DFT results

r2SCAN run on AgPtRhO4 (P2/m) finished: unit-cell volume = 102.1 Å³, number of atoms in the cell = 7, volume per atom = 14.58 Å³